LiO₄Re (P1̄) was studied in r2SCAN meta-GGA, where its 5d orbital population per Re atom (occupied states) equals 3.8, its centre of gravity of the occupied Re 5d states with respect to the top of the valence band equals -4.00 eV, its 2p orbital population per O atom (occupied states) equals 4.7 and its centre of gravity of the occupied O 2p states with respect to the top of the valence band equals -1.82 eV.
MgMo₂S₈V₂ (Imm2) was studied in time-dependent r2SCAN, where its energy loss at the strongest EEL peak by time-dependent density functional theory equals 22.1 eV.
Within r2SCAN meta-GGA, La3Y3Zn3AlSn2 (Imm2) (on the lattice of La3Y3Zn3AlGa2) is found to have an avg. NN distance rNN of 3.143 angstrom and an avg. NN distance at the Sn site (8 neighbors) of 3.205 angstrom.
CaNa₂Se₄Zr (P2/m) was studied in r2SCAN+rVV10, where its E_f equals -1.7 eV atom⁻¹.